First-principles data

Compound, Space group, Functional, Conventional cell volume (Z = 1) [Å³], Volume per atom [Å³]
Na3Cu3P2S8, P1, r²SCAN, 322.5, 20.16